Computed values

Holes in Ca2NCl (R-3m) was studied in HSE06 + spin-orbit coupling (remark: The holes are so heavy that they may hop rather than move in bands, which the calculation assumes), where its Seebeck coefficient at 900 K (doping 1e+18 per cm³) equals 931 μV/K, its Seebeck coefficient at 900 K (doping 1e+19 per cm³) equals 732 μV/K, its Seebeck coefficient at 900 K (doping 1e+20 per cm³) equals 534 μV/K and its Seebeck coefficient at 900 K (doping 1e+21 per cm³) equals 335 μV/K.
Within HSE06 + spin-orbit coupling, electrons in ScSe2 (C2/m) is found to have a Seebeck coefficient at 900 K (doping 1e+18 per cm³) of -689 μV/K, a Seebeck coefficient at 900 K (doping 1e+19 per cm³) of -491 μV/K, a Seebeck coefficient at 900 K (doping 1e+20 per cm³) of -295 μV/K and a Seebeck coefficient at 900 K (doping 1e+21 per cm³) of -123 μV/K.
CB electrons in alpha-iron tetraphosphide (No. 14) was studied in r2SCAN + spin-orbit coupling (remark: The undoped crystal's own electrons and holes change the coefficient by 10 μV/K or more up to 10¹⁸ per cm³ at 900 K, and the second set's often at heavier doping and lower temperature too. Those values hang on the gap, and on giving electrons and holes the same relaxation time. r2SCAN usually makes a gap too narrow), where its Seebeck coefficient at 900 K (doping 1e+18 per cm³) equals -677 μV/K, its Seebeck coefficient at 900 K (doping 1e+19 per cm³) equals -561 μV/K, its Seebeck coefficient at 900 K (doping 1e+20 per cm³) equals -366 μV/K and its Seebeck coefficient at 900 K (doping 1e+21 per cm³) equals -187 μV/K.
Electrons in Sr2CdUO6 (P21/c) was studied in HSE06 + spin-orbit coupling (remark: The electrons are so heavy that they may hop rather than move in bands, which the calculation assumes), where its Seebeck coefficient at 900 K (doping 1e+18 per cm³) equals -823 μV/K, its Seebeck coefficient at 900 K (doping 1e+19 per cm³) equals -625 μV/K, its Seebeck coefficient at 900 K (doping 1e+20 per cm³) equals -426 μV/K and its Seebeck coefficient at 900 K (doping 1e+21 per cm³) equals -224 μV/K.
Electrons in BaTaVO6 (P3) was studied in HSE06 + spin-orbit coupling (remark: The electrons are so heavy that they may hop rather than move in bands, which the calculation assumes), where its Seebeck coefficient at 900 K (doping 1e+18 per cm³) equals -886 μV/K, its Seebeck coefficient at 900 K (doping 1e+19 per cm³) equals -687 μV/K, its Seebeck coefficient at 900 K (doping 1e+20 per cm³) equals -489 μV/K and its Seebeck coefficient at 900 K (doping 1e+21 per cm³) equals -291 μV/K.
Within HSE06 + spin-orbit coupling, CB electrons in claudetite II (arsenic trioxide) is found to have a Seebeck coefficient at 900 K (doping 1e+18 per cm³) of -732 μV/K, a Seebeck coefficient at 900 K (doping 1e+19 per cm³) of -534 μV/K, a Seebeck coefficient at 900 K (doping 1e+20 per cm³) of -338 μV/K and a Seebeck coefficient at 900 K (doping 1e+21 per cm³) of -157 μV/K.
Holes in GaO (P41212) was studied in r2SCAN + spin-orbit coupling (remark: The holes are so heavy that they may hop rather than move in bands, which the calculation assumes), where its Seebeck coefficient at 900 K (doping 1e+18 per cm³) equals 864 μV/K, its Seebeck coefficient at 900 K (doping 1e+19 per cm³) equals 666 μV/K, its Seebeck coefficient at 900 K (doping 1e+20 per cm³) equals 467 μV/K and its Seebeck coefficient at 900 K (doping 1e+21 per cm³) equals 265 μV/K.
Within r2SCAN + spin-orbit coupling, holes in BaGa2O3S (No. 44) (remark: The holes are so heavy that they may hop rather than move in bands, which the calculation assumes) is found to have a Seebeck coefficient at 900 K (doping 1e+18 per cm³) of 815 μV/K, a Seebeck coefficient at 900 K (doping 1e+19 per cm³) of 617 μV/K, a Seebeck coefficient at 900 K (doping 1e+20 per cm³) of 418 μV/K and a Seebeck coefficient at 900 K (doping 1e+21 per cm³) of 222 μV/K.
CB electrons in C12H8FeN10 (No. 12) was studied in r2SCAN + spin-orbit coupling (remark: The undoped crystal's own electrons and holes change the coefficient by 10 μV/K or more up to 10¹⁸ per cm³ at 900 K, and the second set's often at heavier doping and lower temperature too. Those values hang on the gap, and on giving electrons and holes the same relaxation time. r2SCAN usually makes a gap too narrow. HSE06 gives these bands a gap of 2.90 eV; The electrons are so heavy that they may hop rather than move in bands, which the calculation assumes), where its Seebeck coefficient at 900 K (doping 1e+18 per cm³) equals -737 μV/K, its Seebeck coefficient at 900 K (doping 1e+19 per cm³) equals -562 μV/K, its Seebeck coefficient at 900 K (doping 1e+20 per cm³) equals -364 μV/K and its Seebeck coefficient at 900 K (doping 1e+21 per cm³) equals -158 μV/K.
Holes in ZnInON (Pmc21) was studied in r2SCAN + spin-orbit coupling (remark: The undoped crystal's own electrons and holes change the coefficient by 10 μV/K or more up to 10¹⁸ per cm³ at 300 K, up to 10¹⁹ at 600 K and up to 10²⁰ at 900 K, and the second set's often at heavier doping and lower temperature too. Those values, of which some even have their sign reversed, hang on the gap, and on giving electrons and holes the same relaxation time. r2SCAN usually makes a gap too narrow. HSE06 gives these bands a gap of 1.10 eV), where its Seebeck coefficient at 900 K (doping 1e+18 per cm³) equals -84 μV/K, its Seebeck coefficient at 900 K (doping 1e+19 per cm³) equals -37 μV/K, its Seebeck coefficient at 900 K (doping 1e+20 per cm³) equals 276 μV/K and its Seebeck coefficient at 900 K (doping 1e+21 per cm³) equals 181 μV/K.
CB electrons in Cu2SnSeS2 (No. 36) was studied in HSE06 + spin-orbit coupling, where its Seebeck coefficient at 900 K (doping 1e+18 per cm³) equals -306 μV/K, its Seebeck coefficient at 900 K (doping 1e+19 per cm³) equals -224 μV/K and its Seebeck coefficient at 900 K (doping 1e+20 per cm³) equals -135 μV/K.
Within r2SCAN + spin-orbit coupling, electrons in Ag2BeSnS4 (I-42m) (remark: The undoped crystal's own electrons and holes change the coefficient by 10 μV/K or more up to 10¹⁸ per cm³ at 900 K, and the second set's often at heavier doping and lower temperature too. Those values hang on the gap, and on giving electrons and holes the same relaxation time. r2SCAN usually makes a gap too narrow. HSE06 gives these bands a gap of 1.45 eV) is found to have a Seebeck coefficient at 900 K (doping 1e+18 per cm³) of -389 μV/K, a Seebeck coefficient at 900 K (doping 1e+19 per cm³) of -286 μV/K and a Seebeck coefficient at 900 K (doping 1e+20 per cm³) of -150 μV/K.